Computed values

With hybrid DFT (HSE06), we obtain for B2BaBiO7Sb (space group No. 146) a computed band gap of 3.65 eV.